First-principles data

Crystal	Method	Remark	Volume of the conventional unit cell [Å³]	Number of atoms in the cell
monoclinic chromous sulfide	PET-OMat (a learned potential that was trained on PBE), at its own relaxed structure and not DFT's	in space group P6_3/mmc	118.9	8